DFT results

* barium monogermanide (space group P2₁/c): DFT-r2SCAN volume of the unit cell (16 atoms) 523.8 Å³
* AgCu₂AsS₄ (space group I4̄2m): HSE06+D3 volume of the unit cell (16 atoms) 301.3 Å³
* PAsTe₃ (space group P2₁/m): SCAN+rVV10 volume of the unit cell 277.4 Å³, number of atoms in the cell 10
* ordered BaZr₀.₅Ti₀.₅O₃ (space group Fm3̄m): DFT-PBEsol volume of the unit cell (40 atoms) 542.1 Å³
* SrTiTeO₆ (space group P312): DFT-r2SCAN volume of the unit cell (Z = 1) 125.3 Å³
* ordered Zr₀.₅Ti₀.₂₅Hf₀.₂₅N (space group I4/mmm): DFT-r2SCAN volume of the unit cell (16 atoms) 182.3 Å³, volume per atom 11.40 Å³
* MnFe3ScIn3O12 (space group Pmma): r²SCAN+U+rVV10 volume of the unit cell (40 atoms) 462.8 Å³
* KNa₂VO₄ (space group P2₁/m): DFT-r2SCAN volume of the unit cell 239.0 Å³, number of atoms in the cell 16, volume per atom 14.94 Å³
* NiPt₂Cu (space group R3̄m): DFT-r2SCAN volume of the unit cell (hexagonal axes) 162.1 Å³, number of formula units Z 3
* V₂Mo (space group C2/m): DFT-r2SCAN volume of the unit cell (Z = 4) 167.6 Å³
* LaMnNi₃Al (space group P6̄m2): DFT-r2SCAN volume of the unit cell 93.72 Å³, number of atoms in the cell 6, volume per atom 15.62 Å³
* Sc₃Se₂S (space group Immm): r²SCAN+rVV10 volume of the unit cell (12 atoms) 231.7 Å³